DFT results

Within DFT (LDA), CdMgSTe (P3m1) is found to have a volume of the unit cell of 110.0 Å³ and a number of formula units Z of 1.

In2CdGeP4 (I-42m) was studied in r2SCAN+rVV10, where its cell volume equals 381.3 Å³, its number of formula units Z equals 2 and its volume per atom equals 23.83 Å³.